| Crystal | Symmetry | Case | Functional | Remark | E_vac − E_CBM [eV] |
|---|---|---|---|---|---|
| Ba3Cu2Er2O10Pt(001) | C2/m | terminated by half a plane of O over Cu, ErO2, Ba, ErO2, Cu, 2 O and O, from the bulk band edges | DFT-HSE06 | 4f levels left out | 2.68 |
| LaCrO3 | R-3c | (11-20) surface, ending in 2 O over O, from the bulk band edges | r2SCAN+U | - | 2.50 |
| As3SbSe6(10-2) | P2_1/m | terminated by Se over Sb, from the bulk band edges | DFT-HSE06 | - | 4.33 |
| SrGe2 | Pnma | (100) surface, ending in Sr over Ge, from the bulk band edges | DFT-r2SCAN | - | 2.82 |
| olivine GeMn2S4(100) | - | terminated by Mn over 2 S, from the bulk band edges | DFT-r2SCAN | - | 4.82 |
| K3SbSe3(100) | P2_13 | terminated by Se over 2 K, from the bulk band edges | r2SCAN+rVV10 | - | 1.76 |
| AlInO6Zn3(11-20) | R3m | terminated by AlInO6Zn3 over AlInO6Zn3, from the bulk band edges | DFT-r2SCAN | - | 4.17 |
| Ge2Sn(001) | Imma | H-capped slab of thickness 12.0 Å | r2SCAN+rVV10 | - | 3.99 |
| BaO9V4(101) | P2/c | terminated by half a plane of BaO5 over 2 O, from the bulk band edges | r2SCAN+U | - | 4.43 |
| Na2O8PTmW(011) | Ibca | terminated by Na over Tm, from the bulk band edges | DFT-HSE06 | 4f levels left out | 0.71 |
| monoclinic double perovskite InNbO6Sr2(010) | - | terminated by O over O and Sr, from the bulk band edges | DFT-HSE06 | - | 2.28 |
| InN4PZn2(120) | Pmn2_1 | terminated by Zn over N, In (out of InN), N (out of InN) and ZnPN2, from the bulk band edges | DFT-HSE06 | - | 2.78 |